Q: What does r2SCAN, with polar phonons by Feynman's polaron give for NaHgF3 in #161?
A: The large-polaron mass m_pol (electrons) is 0.954 m_e.

Q: What does PET-OMat-S (machine-learned potential) give for BaNiSTe in Pmm2?
A: The lowest ω_opt(Γ) (< 0 if imaginary) is -114.7 cm^-1.

Task: estimate the r2SCAN meta-GGA result for BaSr3Ti4O12 in #8.
Answer: average volume per atom 12 Å³/atom

Q: What does r2SCAN meta-GGA give for Zr2CN in #166?
A: The heat of formation is -1.6 eV/atom.